DFT results

Mo2Si [I4/mcm, No. 140], S_i defect by r2SCAN => binding energy of a single interstitial S atom -3.03 eV, effective volume of one added sulfur atom 18.1 Å³, difference in total cell magnetic moment (with minus without one interstitial S atom) 0.00 Bohr magnetons